We ran rigid-ion Morse (force field) on TiGeO$_{4}$ [P$\bar{4}$2$_{1}$m, no. 113] and found that its unit cell volume is 119.1 Å³ and its number of formula units Z is 2.
When Ga$_{8}$B$_{7}$N$_{7}$Cl$_{24}$ [P1, no. 1] is calculated with r2SCAN, the conventional cell volume is 1084 Å³ and the number of formula units Z is 1.
We ran r2SCAN on Sr$_{4}$AlNbO$_{8}$ [C2/m, no. 12] and found that its unit-cell volume (28 atoms) is 382.5 Å³.
When EuMg$_{2}$Bi$_{2}$ [P$\bar{3}$m1, no. 164] is calculated with PBEsol, the cell volume V (Z = 1) is 150.4 Å³.